LiY$_{2}$Cu$_{2}$ (space group P4/mbm) by DFT-PBEsol → unit cell volume (Z = 2) 205.6 Å³
NaAuS (space group Ccc2) by DFT-PBEsol → unit cell volume 1093 Å³, number of atoms in the cell 48, volume per atom 22.77 Å³
CaDyIr2Al (space group C2) by DFT-r2SCAN → unit cell volume (Z = 2) 201.4 Å³
Sc$_{2}$Zr$_{3}$C$_{4}$ (space group C2/m) by DFT-PBEsol → unit cell volume 255.1 Å³, number of atoms in the cell 18
Zr3TiO8 (space group Pmm2) by DFT (LDA) → unit cell volume 125.9 Å³, number of formula units Z 1
LiTl$_{2}$Br$_{6}$ (space group P-1) by r²SCAN+rVV10 → unit cell volume (Z = 2) 537.3 Å³
orthorhombic silver(I) thiocyanate by DFT-r2SCAN → unit cell volume 323.7 Å³, number of formula units Z 4, volume per atom 20.23 Å³
Co$_{2}$Pd (space group P-3m1) by DFT-PBE → unit cell volume (Z = 1) 37.89 Å³, volume per atom 12.63 Å³
HfWO$_{4}$ (space group P4/nmm) by DFT-PBEsol → unit cell volume (Z = 2) 121.9 Å³
Ta$_{12}$WO$_{33}$ (space group C2) by DFT-r2SCAN → unit cell volume 1271 Å³, number of formula units Z 2
TiO2 (space group P3121) by PET-OMAD-S+D3(BJ) (machine-learned potential) → unit cell volume (9 atoms) 151.5 Å³, volume per atom 16.83 Å³
In$_{2}$Te$_{2}$S$_{3}$ (space group C2/m) by r²SCAN+D3(BJ) → unit cell volume 395.8 Å³, number of atoms in the cell 14, volume per atom 28.27 Å³